Task: estimate the r²SCAN+U result for scheelite LuVO4.
Answer: formation energy -3.2 eV per atom

Q: What does DFT (r2SCAN) give for CaFe2O4-type BaGd2O4?
A: The volume is 16 Å³ per atom.

Q: What does r²SCAN+rVV10 give for a-GeSbTeSe (atomic ratio Ge:Sb:Te:Se = 46:22:15:17) (remark: a learned potential made the glass)?
A: The density is 5.396 g/cm³, the Young's modulus is 37.180 GPa, the mean coordination is 3.227, the mean bond length is 2.622 Å and the formation energy is 0.043 eV/atom.

Q: What does r²SCAN+rVV10 give for rhombohedral Cl1 P1 Ra2 in R-3m?
A: The hole mass (in the ab plane) is 5.0 m_e and the hole mass (along c) is 15 m_e.

Q: What does DFT (r2SCAN) give for SrIrO3 in Cmcm?
A: The field gradient Vzz (Sr) is 4.51 ×10²¹ V/m², the field gradient's asymmetry (Sr) is 0.55, the quadrupole coupling size (Sr) is 33.3 MHz and the highest NQR line (Sr) is 5.40 MHz.

Q: What does DFT (r2SCAN) give for interfacial La_Ti in TiSi(101)/Si(001) (1.69×10¹⁴ cm⁻²) (remark: another sort of site lies lower; an idealized interface; this method failed its lab check)?
A: The segregation energy (from the interior of TiSi) is -1.38 eV and the shift of the electron barrier (doped less clean) is -0.11 eV.

Task: estimate the r²SCAN+rVV10 result for Fm-3m Pd(111) on P4/nmm LaCuOSe(102), fit 3 (remark: this method failed a lab check: work of separation).
Answer: work of separation 1.72 J/m²

Task: estimate the hybrid DFT (HSE06) result for monoclinic Ge1 S1 Se1 in P2_1/c.
Answer: calculated least direct gap 2.67 eV